DFT results

According to r²SCAN and r²SCAN+rVV10, CdZnSe2 in No. 160 has a largest linear electro-optic coefficient of 4.24 pm/V, a maximum electro-optic figure of merit n³r of 72.2 pm/V and a largest electro-optic n³r normalised to the permittivity along the field of 7.50 pm/V.

According to DFT-r2SCAN, mullite-type Al5O6(BO3) has a largest linear electro-optic coefficient of 0.46 pm/V, a maximum electro-optic figure of merit n³r of 1.88 pm/V and a largest electro-optic n³r normalised to the permittivity along the field of 0.28 pm/V.

At the r²SCAN and r²SCAN+rVV10 level, ZnTe (zinc telluride) in No. 181 shows a largest linear electro-optic coefficient of 0.38 pm/V, a maximum electro-optic figure of merit n³r of 14.3 pm/V and a largest electro-optic n³r normalised to the permittivity along the field of 0.94 pm/V.

At the DFT-r2SCAN level, PbReO4Cl in Pmn21 shows a largest linear electro-optic coefficient of 10.9 pm/V, a maximum electro-optic figure of merit n³r of 89.3 pm/V and a largest electro-optic n³r normalised to the permittivity along the field of 4.06 pm/V.

According to DFT-r2SCAN, BaZn2(BO3)2 in P212121 has a largest linear electro-optic coefficient of 1.74 pm/V, a maximum electro-optic figure of merit n³r of 9.18 pm/V and a largest electro-optic n³r normalised to the permittivity along the field of 0.65 pm/V.

According to DFT-r2SCAN, Mg2Sn3O8 in No. 186 has a largest linear electro-optic coefficient of 1.19 pm/V, a maximum electro-optic figure of merit n³r of 6.44 pm/V and a largest electro-optic n³r normalised to the permittivity along the field of 0.76 pm/V.

At the DFT-r2SCAN level, 33R-carborundum in No. 160 shows a largest linear electro-optic coefficient of 0.31 pm/V, a maximum electro-optic figure of merit n³r of 5.22 pm/V and a largest electro-optic n³r normalised to the permittivity along the field of 0.53 pm/V.

At the r²SCAN and r²SCAN+rVV10 level, W2MoSe6 in No. 187 shows a largest linear electro-optic coefficient of 0.27 pm/V, a maximum electro-optic figure of merit n³r of 14.8 pm/V and a largest electro-optic n³r normalised to the permittivity along the field of 1.04 pm/V.

At the r²SCAN and r²SCAN+rVV10 level, SrLaPSe in No. 160 shows a largest linear electro-optic coefficient of 2.01 pm/V, a maximum electro-optic figure of merit n³r of 39.4 pm/V and a largest electro-optic n³r normalised to the permittivity along the field of 2.38 pm/V.

According to r²SCAN and r²SCAN+rVV10, I-Cu2WS4 in I-42m has a largest linear electro-optic coefficient of 3.06 pm/V, a maximum electro-optic figure of merit n³r of 45.8 pm/V and a largest electro-optic n³r normalised to the permittivity along the field of 7.27 pm/V.

According to r²SCAN and r²SCAN+rVV10, AsOF in No. 4 has a largest linear electro-optic coefficient of 1.53 pm/V, a maximum electro-optic figure of merit n³r of 7.52 pm/V and a largest electro-optic n³r normalised to the permittivity along the field of 1.52 pm/V.

At the DFT-r2SCAN level, TlIO3 (thallium iodate) in No. 160 shows a largest linear electro-optic coefficient of 4.61 pm/V, a maximum electro-optic figure of merit n³r of 35.8 pm/V and a largest electro-optic n³r normalised to the permittivity along the field of 2.91 pm/V.

According to DFT-r2SCAN, Zr3O3N2 in Cmc21 has a largest linear electro-optic coefficient of 4.49 pm/V, a maximum electro-optic figure of merit n³r of 52.1 pm/V and a largest electro-optic n³r normalised to the permittivity along the field of 2.45 pm/V.

At the r²SCAN and r²SCAN+rVV10 level, Zn2TeSe in No. 115 shows a largest linear electro-optic coefficient of 3.21 pm/V, a maximum electro-optic figure of merit n³r of 61.7 pm/V and a largest electro-optic n³r normalised to the permittivity along the field of 6.16 pm/V.

According to r²SCAN and r²SCAN+rVV10, YInS2 in No. 160 has a largest linear electro-optic coefficient of 14.3 pm/V, a maximum electro-optic figure of merit n³r of 363 pm/V and a largest electro-optic n³r normalised to the permittivity along the field of 7.38 pm/V.

At the DFT-r2SCAN level, MgZn4O5 in No. 156 shows a largest linear electro-optic coefficient of 3.96 pm/V, a maximum electro-optic figure of merit n³r of 30.7 pm/V and a largest electro-optic n³r normalised to the permittivity along the field of 3.55 pm/V.